Task: estimate the r2SCAN+rVV10 result for LiSr$_{3}$Bi$_{2}$H [Pnma].
Answer: conventional cell volume (Z = 4) 807.2 Å³ and volume per atom 28.83 Å³

Q: What does PET-OMAD-S (machine-learned potential) give for YSc2Al2N5 [C2/m]?
A: The conventional cell volume (20 atoms) is 214.5 Å³ and the volume per atom is 10.73 Å³.

Q: What does GGA-PBE give for NbTiV2O8 [Pm]?
A: The conventional cell volume (Z = 1) is 130.0 Å³.

Task: estimate the r²SCAN result for silver fluoride [P6$_{3}$/mmc].
Answer: conventional cell volume (4 atoms) 56.68 Å³